formula  space group  theory  result
tetragonal Fe3Y2Si5  P4/mnc, no. 128  DFT (r2SCAN)  volume of the unit cell 584.4 Å³; number of atoms in the cell 40
monoclinic AuNa5Cl4  C2/m, no. 12  DFT (PBEsol)  cell volume V 456.6 Å³; number of atoms in the cell 20
tetragonal Cu3Ag2Pt  P4mm, no. 99  PET-OMat-S (machine-learned potential)  unit cell volume 86.32 Å³; number of atoms in the cell 6
Hg2BC2  I4/mmm  DFT (r2SCAN)  unit cell volume (Z = 2) 140.8 Å³